DFT results

Compound, Space group, Method, PDOS(EF) of niobium 4d orbitals per eV per atom of Nb, PDOS(EF) of vanadium 3d orbitals per eV per atom of V, PDOS(EF) of palladium 4d orbitals per eV per atom of Pd
NbVPd4, C2/m, DFT (r2SCAN), 0.77, 0.98, 0.20